Calculated properties

strontium metaphosphate (space group No. 5) / r2SCAN meta-GGA / unit-cell volume (18 atoms): 255.6 Å³